Simulation summary

Compound, Space group, Method, Remark, Result
IrRuCu2Al4 intermetallic, Cmm2, r2SCAN, -, cell volume 211.6 Å³; number of formula units Z 2; volume per atom 13.22 Å³
SiAs, P2/m, r2SCAN, -, unit cell volume (Z = 6) 338.9 Å³
antiperovskite Sr3PbO, Pm-3m, r2SCAN, -, volume of the conventional unit cell 138.0 Å³; number of atoms in the cell 5
Ni3Mn3Ga2 intermetallic, Pmmm, r2SCAN, not the ground state; doubtful, cell volume 101.4 Å³; number of formula units Z 1; volume per atom 12.67 Å³
silver lithium beryllium sulfide (AgLiBeS2), I-4m2, PET-OMat-S (machine-learned potential), -, unit cell volume 158.4 Å³; number of atoms in the cell 10
cobalt iron oxide (CoFeO2), I4_1/amd, r2SCAN+U, -, unit-cell volume (Z = 8) 320.6 Å³; volume per atom 10.02 Å³
yttrium lutetium oxide (YLuO3), R3c, MACE-MPA-0 (machine-learned potential), -, volume of the conventional unit cell (hexagonal axes) 426.4 Å³; number of atoms in the cell 30
copper selenide (Cu2Se3), R-3m, LDA, -, unit cell volume (hexagonal axes) 253.4 Å³; number of atoms in the cell 15
LuCoGeH, P4/nmm, r2SCAN, -, volume of the unit cell (8 atoms) 104.0 Å³
Sc2InAlN4, Cmmm, PBEsol, -, unit-cell volume (16 atoms) 173.1 Å³
rubidium iodide, F-43m, rev-vdW-DF2, -, unit cell volume (Z = 4) 554.0 Å³; volume per atom 69.25 Å³
magnesium silicon nitride, P3m1, RPBE, -, unit cell volume 45.62 Å³; number of atoms in the cell 4